DFT results

formula & space group & method & lowest optical phonon at the zone centre (negative if imaginary) [cm⁻¹] & mean linear thermal expansion coefficient at 300 K [10⁻⁶/K] & mean Grüneisen parameter at 300 K & heat capacity at constant pressure at 300 K [J/(mol K)] & entropy at 298.15 K [J/(mol K)] \\
\hline
YNiSiN & P4/nmm & r²SCAN & 137.9 & 8.680 & 1.642 & 83.92 & 86.96 \\
GeSnO4 & P2/c & r²SCAN & 158.2 & 4.401 & 1.075 & 106.32 & 90.18 \\
CaNi2P2 & I4/mmm & GGA-PBEsol & 142.1 & 12.84 & 1.865 & 115.25 & 129.50 \\
CdB2GeO6 & R-3 & r²SCAN & 144.7 & 5.832 & 1.045 & 154.4 & 140.0 \\